## Hf₂V₃Co in R3̄m
HSE06 results
lowest q = 0 optical phonon frequency ν_opt (minus sign if imaginary): 38.90 1/cm

## HfNi5 in F-43m
SevenNet-0 (machine-learned potential) results
lowest q = 0 optical phonon frequency ν_opt (minus sign if imaginary): 72.78 1/cm